Simulation summary

## Cu3InGa2O6 (C2/m)
PET-OMAD-S (machine-learned potential) results
S-wave velocity of the polycrystalline material: 2.889 km/s
elastic Debye temperature θD: 424.8 K

## Li5Fe3O8 (P2/m)
PBE+U results
maximum magnetic moment on an individual atom: 3.81 μB
saturation magnetization: 0.00 T
energy change from FM to the most stable non-FM ordering: -35 meV per magnetic atom

## Rh3ZnAl2 (P-3m1)
DFT (r2SCAN) results
net magnetization: 0.00 μ_B/atom

## BaCaHf2O6 (P42mc)
DFT (PBEsol) results
static relative permittivity: 34.9

## CdBi2O6 (P-31m)
PET-OMat-S (machine-learned potential) results
incompressibility: 89 GPa

## WMoS2Se2 (Cm), sheet, 3 layers
PBE+D3(BJ) results
energy of cleavage: 0.58 J/m^2

## weissbergite (TlSbS2)
DFT (r2SCAN) results
calculated direct band gap: 1.74 eV
calculated SOC-corrected band gap: 1.65 eV
experiment: smallest direct gap 1.69 eV (300 K, reflectivity), band gap 1.42 eV (thermal gap, conductivity vs temperature)

## Ca3Ni5O12 (R3)
DFT (r2SCAN) results
remark: the magnetic order is undecided
maximum magnetic moment on an individual atom: 1.49 μB
saturation magnetization: 0.11 T
energy change from FM to the most stable non-FM ordering: 0.0 meV per magnetic atom